DFT results

LiCsTeBr5Cl (No. 1) by r2SCAN -> highest Gamma-point phonon wavenumber of the calculated cell 269.6 cm^-1, ΔE_mix vs. P312 CsLiTeCl6 and P312 CsLiTeBr6 -0.923 meV atom⁻¹
interstitial Cl at the Al0.25Ga0.75N/GaN(0001) interface, 2.85×10¹⁴ per cm² by r2SCAN (remark: a nearly equal site gives another shift) -> dopant energy at the interface relative to that in bulk GaN -0.07 eV, dopant energy at the interface relative to that in bulk Al0.25Ga0.75N -0.09 eV, solute energy within Al0.25Ga0.75N referenced to that within GaN 0.02 eV, shift in band alignment of Al0.25Ga0.75N with respect to GaN 1.11 eV
Fe15Ge8O36 (P-1) by r2SCAN+U -> computed bandgap energy 0.93 eV
calcium gold bromide CaAu2Br8 (No. 97) by r2SCAN+rVV10 -> energy separation between the two highest valence bands 0.00 eV
cesium niobium oxide Cs3Nb5O14 (No. 157) by r2SCAN -> convex hull distance ΔE_hull 68 meV atom⁻¹, E_coh per atom 6.11 eV atom⁻¹, crystal density 4.25 g/cc
potassium uranium tungsten oxide K2UW2O10 (No. 62) by r2SCAN + spin-orbit coupling -> magnitude of the valence-band spin splitting 0.00 meV, spin-splitting parameter α of the valence band 0.00 eV Å, CB spin splitting 0.00 meV, SOC-induced spin-splitting parameter α (conduction band) 0.00 eV Å
LiTl2RuCl6 (P-3m1) by r2SCAN+rVV10 shifted to the HSE06 gap -> no(589 nm) 2.22, RI at 589 nm (along c) 2.10
CoRuAl2 intermetallic (No. 123) by r2SCAN -> electric field gradient Vzz at Co 1.98 ×10²¹ V/m², ηQ(Co) 0.90, absolute value of eQV_zz/h at the cobalt nucleus 20.1 MHz, Co NQR frequency ν_NQR (highest line) 3.93 MHz, electric field gradient Vzz at Ru -1.09 ×10²¹ V/m², ηQ(Ru) 0.93
Ag2SnTe2S (Cmc21) by G0W0@r2SCAN, with spin-orbit coupling where it matters, at 300 K -> n-type DOS effective mass md* at the G₀W₀ level 0.12 m_0
amorphous Zn71In29 oxide by r2SCAN+rVV10 (remark: a learned potential made the glass) -> electronic contribution to the dielectric constant 4.55, relative permittivity εr (static) 13.6
rubidium technetium hydride Rb3TcH8 (No. 121) by r2SCAN -> bulk-to-shear modulus ratio 2.09, speed of longitudinal sound waves 3.43 km/s, shear sound velocity 1.86 km/s, Debye-averaged speed of sound 2.07 km/s, θ_Debye 251 K, κL,min 0.66 W/m·K
interface of In0.5Ga0.5As with GaAs0.5625Sb0.4375, (001) orientation, at the in-plane lattice constant of InP by HSE06 + spin-orbit coupling -> conduction band offset Ec(GaAs0.5625Sb0.4375) − Ec(In0.5Ga0.5As) 0.383 eV, valence band offset Ev(In0.5Ga0.5As) − Ev(GaAs0.5625Sb0.4375) -0.344 eV, computed band gap Eg of In0.5Ga0.5As 0.652 eV, computed band gap Eg of GaAs0.5625Sb0.4375 0.690 eV
HgCN2 (No. 14) by r2SCAN+rVV10 -> lowest zone-center optical phonon frequency (negative if imaginary) 31.94 cm^-1
MoRhCu2 intermetallic (No. 123) by PET-MAD-S 1.6 (machine-learned potential) (remark: doubtful: the cell is unstable against strain in DFT) -> bulk modulus B 182 GPa
CrYOTe2 (No. 12), at 300 K by r2SCAN (remark: metallic, and in good metals electrons carry most of the heat; the lattice part leaves out scattering by electrons, so may be too high) -> κL along a in a single 100 nm grain 2.1 W/m·K, lattice thermal conductivity along the b axis within a single 100 nm grain 4.0 W/m·K, intragranular κ_lat along the c axis (grain size 100 nm) 1.4 W/m·K
Pt3Bi4 (C2/m) by r2SCAN+rVV10 -> DOS at EF 0.46 per eV per atom